{"compound": "ZrCo₂As₂", "space_group": "P4/nmm", "method": "PBEsol+DMFT", "Sommerfeld coefficient γ [mJ/(mol K²)]": 19.255}
{"compound": "MnTi4(PO4)6", "space_group": "R-3", "method": "r²SCAN+U", "vibrational entropy at 50 K [J/(mol K)]": 35, "vibrational entropy at 100 K [J/(mol K)]": 133, "vibrational entropy at 200 K [J/(mol K)]": 354, "vibrational entropy at 298 K [J/(mol K)]": 550, "vibrational entropy at 600 K [J/(mol K)]": 1015, "vibrational entropy at 1000 K [J/(mol K)]": 1418}
{"compound": "LaCeVN₄", "space_group": "Cmcm", "method": "r2SCAN", "E_hull [meV per atom]": 35, "cohesive energy per atom [eV per atom]": 5.99, "density of states at the Fermi energy [per eV per atom]": 0.08, "unrenormalized Sommerfeld coefficient γ_0 [mJ/(mol K²)]": 1.33, "ρ_calc [g/cm^3]": 6.89}
{"compound": "Cr6O", "space_group": "P-31m", "method": "PBEsol+DMFT", "Sommerfeld coefficient γ [mJ/(mol K²)]": 25.200}
{"compound": "Bi₂SnTe₄", "space_group": "R-3m", "method": "r²SCAN+rVV10", "vibrational entropy at 50 K [J/(mol K)]": 76.3, "vibrational entropy at 100 K [J/(mol K)]": 170.8, "vibrational entropy at 200 K [J/(mol K)]": 284.2, "vibrational entropy at 298 K [J/(mol K)]": 352.1, "vibrational entropy at 600 K [J/(mol K)]": 473.2, "vibrational entropy at 1000 K [J/(mol K)]": 562.1}
{"compound": "Zr₂Fe₁₅Al₂", "space_group": "R-3m", "method": "r2SCAN", "E_hull [meV per atom]": 94, "cohesive energy per atom [eV per atom]": 4.72, "density of states at the Fermi energy [per eV per atom]": 0.65, "unrenormalized Sommerfeld coefficient γ_0 [mJ/(mol K²)]": 29.1, "ρ_calc [g/cm^3]": 7.04}
{"compound": "MnCu₁₄Al", "space_group": "Amm2", "method": "r2SCAN", "E_hull [meV per atom]": 35, "cohesive energy per atom [eV per atom]": 3.86, "density of states at the Fermi energy [per eV per atom]": 0.37, "unrenormalized Sommerfeld coefficient γ_0 [mJ/(mol K²)]": 14.1, "ρ_calc [g/cm^3]": 8.52}
{"compound": "Sc₂Pd₂Sn(0001)", "space_group": "R-3m", "system": "t_film = 4.9 Å", "method": "PBEsol+DMFT", "Sommerfeld coefficient γ [mJ/(mol K²)]": 8.165}
{"compound": "Pt₂NiAg(11-20)", "space_group": "R-3m", "system": "t_film = 4.1 Å", "method": "PBEsol+DMFT", "Sommerfeld coefficient γ [mJ/(mol K²)]": 78.12}
{"compound": "ScMn₆Ge₆", "space_group": "Immm", "method": "r2SCAN", "E_hull [meV per atom]": 20, "cohesive energy per atom [eV per atom]": 3.86, "density of states at the Fermi energy [per eV per atom]": 0.40, "unrenormalized Sommerfeld coefficient γ_0 [mJ/(mol K²)]": 12.1, "ρ_calc [g/cm^3]": 7.33}
{"compound": "Sc5Fe2In4", "space_group": "Pbam", "method": "r2SCAN", "E_hull [meV per atom]": 87, "cohesive energy per atom [eV per atom]": 3.91, "density of states at the Fermi energy [per eV per atom]": 0.71, "unrenormalized Sommerfeld coefficient γ_0 [mJ/(mol K²)]": 18.4, "ρ_calc [g/cm^3]": 5.93}
{"compound": "ScMn₆Sn₄Ge₂", "space_group": "P6/mmm", "method": "r2SCAN", "E_hull [meV per atom]": 13, "cohesive energy per atom [eV per atom]": 3.61, "density of states at the Fermi energy [per eV per atom]": 0.55, "unrenormalized Sommerfeld coefficient γ_0 [mJ/(mol K²)]": 17.0, "ρ_calc [g/cm^3]": 7.34, "heat of formation with spin-orbit effects included [eV per atom]": -0.211}
{"compound": "CaSeO₃", "space_group": "P2₁/c", "method": "r2SCAN", "heat capacity at constant volume (50 K) [J/(mol K)]": 17.5, "heat capacity at constant volume (100 K) [J/(mol K)]": 47.0, "heat capacity at constant volume (200 K) [J/(mol K)]": 80.5, "heat capacity at constant volume (298 K) [J/(mol K)]": 97.0, "heat capacity at constant volume (600 K) [J/(mol K)]": 115.5, "heat capacity at constant volume (1000 K) [J/(mol K)]": 121.0}
{"compound": "Ni2Pd2Au", "space_group": "P-3m1", "system": "double counting: fixed, bands: r2scan, kelvin: 600", "method": "r²SCAN+DMFT at 600 K with a fixed double counting", "share of the density of states projected onto magnetic ions at the poorer gap edge in dynamical mean-field theory (0 if there is no gap or a wide band sets it) [%]": 0.00, "electronic heat capacity coefficient by DMFT [mJ/(mol K²)]": 79.0}
{"compound": "Nb₄V₂Mo₃", "space_group": "P-3m1", "method": "r2SCAN", "E_hull [meV per atom]": 56, "cohesive energy per atom [eV per atom]": 5.83, "density of states at the Fermi energy [per eV per atom]": 0.90, "unrenormalized Sommerfeld coefficient γ_0 [mJ/(mol K²)]": 19.08, "ρ_calc [g/cm^3]": 8.67}
{"compound": "Ga(SO₄)F", "space_group": "C2/c", "method": "r2SCAN", "heat capacity at constant volume (50 K) [J/(mol K)]": 16.1, "heat capacity at constant volume (100 K) [J/(mol K)]": 46.9, "heat capacity at constant volume (200 K) [J/(mol K)]": 90.3, "heat capacity at constant volume (298 K) [J/(mol K)]": 115.5, "heat capacity at constant volume (600 K) [J/(mol K)]": 150.5, "heat capacity at constant volume (1000 K) [J/(mol K)]": 164.5}
{"compound": "GdNbO₄", "space_group": "P2/c", "method": "r2SCAN", "heat capacity at constant volume (50 K) [J/(mol K)]": 16.8, "heat capacity at constant volume (100 K) [J/(mol K)]": 48.0, "heat capacity at constant volume (200 K) [J/(mol K)]": 91.8, "heat capacity at constant volume (298 K) [J/(mol K)]": 114.6, "heat capacity at constant volume (600 K) [J/(mol K)]": 138.6, "heat capacity at constant volume (1000 K) [J/(mol K)]": 145.2}
{"compound": "NbFe", "space_group": "R-3m", "method": "r2SCAN", "E_hull [meV per atom]": 5, "cohesive energy per atom [eV per atom]": 5.57, "density of states at the Fermi energy [per eV per atom]": 0.76, "unrenormalized Sommerfeld coefficient γ_0 [mJ/(mol K²)]": 3.60, "ρ_calc [g/cm^3]": 8.37}
{"compound": "La₅IrGa₂", "space_group": "Pbam", "method": "r2SCAN", "E_hull [meV per atom]": 0.0, "cohesive energy per atom [eV per atom]": 4.68, "density of states at the Fermi energy [per eV per atom]": 0.87, "unrenormalized Sommerfeld coefficient γ_0 [mJ/(mol K²)]": 16.32, "ρ_calc [g/cm^3]": 7.16, "heat of formation with spin-orbit effects included [eV per atom]": -0.619}
{"compound": "YFe₆Zn₆", "space_group": "Immm", "method": "r2SCAN", "E_hull [meV per atom]": 146, "cohesive energy per atom [eV per atom]": 3.18, "density of states at the Fermi energy [per eV per atom]": 0.63, "unrenormalized Sommerfeld coefficient γ_0 [mJ/(mol K²)]": 19.4, "ρ_calc [g/cm^3]": 7.31}
{"compound": "Ba₆MgIn", "space_group": "I4/mmm", "method": "r2SCAN", "E_hull [meV per atom]": 15, "cohesive energy per atom [eV per atom]": 2.22, "density of states at the Fermi energy [per eV per atom]": 0.50, "unrenormalized Sommerfeld coefficient γ_0 [mJ/(mol K²)]": 9.36, "ρ_calc [g/cm^3]": 3.71}
{"compound": "NbMo₂", "space_group": "I4/mmm", "method": "r2SCAN", "E_hull [meV per atom]": 0.0, "cohesive energy per atom [eV per atom]": 6.01, "density of states at the Fermi energy [per eV per atom]": 0.45, "unrenormalized Sommerfeld coefficient γ_0 [mJ/(mol K²)]": 3.15, "ρ_calc [g/cm^3]": 9.63}
{"compound": "Ba₅RhAg₂O", "space_group": "Cmc2₁", "method": "r2SCAN", "E_hull [meV per atom]": 46, "cohesive energy per atom [eV per atom]": 3.45, "density of states at the Fermi energy [per eV per atom]": 0.49, "unrenormalized Sommerfeld coefficient γ_0 [mJ/(mol K²)]": 10.35, "ρ_calc [g/cm^3]": 5.21}
{"compound": "TiAlO₃", "space_group": "R-3", "system": "+1.5% biaxial strain parallel to (0001)", "method": "PBEsol+DMFT", "Sommerfeld coefficient γ [mJ/(mol K²)]": 27.620}